formula & symmetry & method & isochoric heat capacity (50 K) [J/(mol K)] & isochoric heat capacity (100 K) [J/(mol K)] & isochoric heat capacity (200 K) [J/(mol K)] & isochoric heat capacity (298 K) [J/(mol K)] & isochoric heat capacity (600 K) [J/(mol K)] & isochoric heat capacity (1000 K) [J/(mol K)] \\
\hline
AlAsO4 (aluminum arsenate) & Cmmm, no. 65 & r2SCAN meta-GGA & 3.6 & 21.6 & 65.4 & 96.0 & 132.0 & 142.8 \\
La2SrO4 & Fd-3m, no. 227 & r2SCAN meta-GGA & 34.3 & 81.2 & 133.7 & 153.3 & 168.7 & 172.2 \\